DFT results

SevenNet-l3i5 (machine-learned potential) predicts that Sn₂Ge₃Se₂Te₂S (space group Cm) has a unit-cell volume of 549.9 Å³, a number of formula units Z of 2 and a volume per atom of 27.50 Å³.